compound & space group & method & result \\
\hline
Hf2IrCo2 & P4/mbm & PET-OMat-S (machine-learned potential) & unit cell volume 152.6 Å³; number of atoms in the cell 10 \\
CrPd14Te & P4/mmm & r2SCAN meta-GGA & unit cell volume 244.0 Å³; number of formula units Z 1 \\
SrPtS2O & Cmcm & PET-OMat-S (machine-learned potential) & unit cell volume 402.3 Å³; number of formula units Z 4 \\
FeCu$_2$Pt & P4/mmm & HSE06 hybrid DFT & unit cell volume (Z = 1) 53.15 Å³; volume per atom 13.29 Å³ \\